Computed values

With r2SCAN meta-GGA, we obtain for Na2DyYS4 in P2/m an effective electron mass at 4° to the ab-plane normal of 0.74 mₑ and an electron effective mass perpendicular to that direction of 0.51 mₑ. Calculations on RbPbBiO3 in P21/m with r2SCAN meta-GGA yield a b-axis electron effective mass of 0.43 mₑ, a mn* at 9° to the bc-plane normal of 0.54 mₑ and an electron m* at 9° relative to the c axis of 1.9 mₑ. With r2SCAN meta-GGA, we obtain for Li3Bi2NpSe6 in C2/m an electron effective mass me* at 3° from a of 0.47 mₑ, a b-axis electron effective mass of 0.51 mₑ and an effective electron mass at 3° to the ab-plane normal of 5.1 mₑ. With r2SCAN meta-GGA, we obtain for LaNb7O19 in P321 an electron mass m* in the basal (ab) plane of 2.2 mₑ and a me*[001] of 45 mₑ. With r2SCAN+U, we obtain for GaTiF6 in P-1 an electron effective mass me* at 3° from a of 5.9 mₑ, an electron effective mass me* at 8° to [01−1] of 9.6 mₑ and an electron effective mass me* at 4° to [1−1−1] of 29 mₑ. Calculations on FrFe2Se3 in Cmcm with r2SCAN+rVV10 yield a me*[001] of 3.6 mₑ, a b-axis electron effective mass of 5.7 mₑ and an electron mass parallel to the a-axis of 6.7 mₑ. Calculations on K3CdPu2O9 in P-3m1 with r2SCAN meta-GGA yield an electron mass m* in the basal (ab) plane of 4.0 mₑ and a me*[001] of 24 mₑ. Calculations on Ba3SiO3(PO4)(OH) in C2 with r2SCAN meta-GGA yield a b-axis electron effective mass of 0.66 mₑ, an electron m* at 12° relative to the c axis of 0.76 mₑ and a mn* at 12° to the bc-plane normal of 1.0 mₑ. Calculations on BaAgZrF7 in Pnma with r2SCAN meta-GGA yield a b-axis electron effective mass of 0.66 mₑ, a me*[001] of 0.75 mₑ and an electron mass parallel to the a-axis of 0.79 mₑ. With r2SCAN meta-GGA, we obtain for BaCdScF7 in Cmcm an electron mass parallel to the a-axis of 0.65 mₑ, a me*[001] of 0.68 mₑ and a b-axis electron effective mass of 0.91 mₑ. With r2SCAN+rVV10, we obtain for C7H5ClN2O2 in P-1 an electron effective mass me* at 13° to [1−10] of 1.8 mₑ, an electron effective mass me* at 13° to [110] of 4.0 mₑ and an effective electron mass at 13° to the ab-plane normal of 10 mₑ. Calculations on SrZr4(AsO4)6 in R-3 with r2SCAN meta-GGA yield an electron mass m* in the basal (ab) plane of 2.6 mₑ and a me*[001] of 29 mₑ.